Computed values

With r2SCAN, we obtain for Ag3VO4 (space group #31) a me*[100] of 0.79 m0, an electron effective mass along b of 0.87 m0 and an electron effective mass along c of 0.89 m0. Calculations on CsBa(CO3)F (space group #187) with r2SCAN yield an electron mass m* in the basal (ab) plane of 0.56 m0 and an electron effective mass along c of 0.55 m0. With r²SCAN+rVV10, we obtain for RbAg2PSe4 (space group #23) an electron effective mass along c of 0.56 m0, an electron effective mass along b of 0.71 m0 and a me*[100] of 0.84 m0. Calculations on SrZnSbBr (space group #166) with r²SCAN+rVV10 yield an electron mass m* in the basal (ab) plane of 0.067 m0.